DFT results

| Crystal | Symmetry | Method | Remark | Result |
|---|---|---|---|---|
| GeN | Pnnm | LDA | - | unit cell volume (8 atoms) 112.6 Å³ |
| cubic perovskite BaNbO3 | Pm-3m | HSE06 | - | unit cell volume 67.95 Å³; number of formula units Z 1 |
| Sc3InN4 | C2/m | PET-MAD-S 1.6 (machine-learned potential) | - | unit cell volume (16 atoms) 186.4 Å³ |
| In2YAlN4 | I-42m | PBE | - | unit cell volume (16 atoms) 239.1 Å³ |
| PtSn4 | Ccce | PBE | - | unit cell volume (20 atoms) 501.7 Å³; volume per atom 25.08 Å³ |
| Ba2YInAg2S2Se4 | C2/m | PBEsol | - | unit cell volume 590.0 Å³; number of formula units Z 2 |
| ferroelectric LiNbO3 | R3c | vdW-DF-C09 | - | unit cell volume (hexagonal axes) 317.7 Å³; number of formula units Z 6; volume per atom 10.59 Å³ |
| rubidium hexafluoroantimonate | R-3 | PBEsol | - | unit cell volume (hexagonal axes, 24 atoms) 404.8 Å³ |
| KCaPt6B2 | P6/mmm | r2SCAN | - | unit cell volume 155.1 Å³; number of atoms in the cell 10 |
| Zr2SbAs | R3m | r2SCAN | - | unit cell volume (hexagonal axes, 12 atoms) 268.8 Å³ |
| Ga5Al3N4Sb4 | R3m | r2SCAN | - | unit cell volume (hexagonal axes) 857.8 Å³; number of formula units Z 3 |
| Sc2IrO6 | P-31m | r2SCAN | - | unit cell volume 100.7 Å³; number of atoms in the cell 9; volume per atom 11.19 Å³ |
| CsK3H4S4 | R3m | SevenNet-0 (machine-learned potential) | - | unit cell volume (hexagonal axes, 36 atoms) 947.9 Å³ |
| GaAlSb2 | P-4m2 | AM05 | - | unit cell volume 117.8 Å³; number of formula units Z 1; volume per atom 29.46 Å³ |
| LaAuSb2 | P4/nmm | r²SCAN+rVV10 | - | unit cell volume 208.5 Å³; number of atoms in the cell 8; volume per atom 26.06 Å³ |
| nickel monoboride | I4_1/amd | r2SCAN | - | unit cell volume 126.6 Å³; number of atoms in the cell 16; volume per atom 7.910 Å³ |
| PbRu3O8 | C2/m | PBEsol | - | unit cell volume (Z = 2) 271.3 Å³; volume per atom 11.30 Å³ |
| Ag4Ta3NbO12 | Im-3m | r²SCAN+rVV10 | - | unit cell volume 492.6 Å³; number of atoms in the cell 40; volume per atom 12.31 Å³ |
| KNaCd2Bi2 | P4mm | HISS+SOC | - | unit cell volume 193.5 Å³; number of formula units Z 1; volume per atom 32.25 Å³ |
| BaYZn4 | Immm | HSE06 | doubtful: it relaxed to a cell whose proportions differ from the given one's by over 8% | unit cell volume 293.0 Å³; number of atoms in the cell 12 |
| TlMoO4 | I4_1/a | HSEsol | - | unit cell volume 322.3 Å³; number of formula units Z 4 |
| Bi2Sc2STe5 | R3m | rVV10 | - | unit cell volume (hexagonal axes, 30 atoms) 952.1 Å³ |
| MgHgZn2Se4 | P3m1 | AM05 | - | unit cell volume 201.1 Å³; number of formula units Z 1; volume per atom 25.14 Å³ |
| TiMo3V2N6 | P3m1 | r2SCAN | - | unit cell volume 114.0 Å³; number of atoms in the cell 12 |
| Z-phase TaCrN | P4/nmm | mBEEF | - | unit cell volume 64.93 Å³; number of formula units Z 2; volume per atom 10.82 Å³ |
| Ca2Pd2Au15 | R-3m | r2SCAN | - | unit cell volume (hexagonal axes, 57 atoms) 1098 Å³ |
| K3TeF | Pm-3m | r2SCAN | - | unit cell volume (5 atoms) 145.2 Å³ |
| GaSiCN | P3m1 | r2SCAN | - | unit cell volume (4 atoms) 43.04 Å³ |
| Rb2K(TeO3)F | Cm | LDA | - | unit cell volume 313.0 Å³; number of formula units Z 2; volume per atom 19.56 Å³ |
| Pb2ZrSnO6 | P4mm | PBEsol | - | unit cell volume 140.6 Å³; number of atoms in the cell 10 |
| Pt3Te4Se2 | R3 | r²SCAN+D3(BJ) | - | unit cell volume (hexagonal axes) 632.6 Å³; number of formula units Z 3; volume per atom 23.43 Å³ |
| BaCu2AlS4 | I-42m | PBEsol | - | unit cell volume (Z = 2) 323.9 Å³; volume per atom 20.25 Å³ |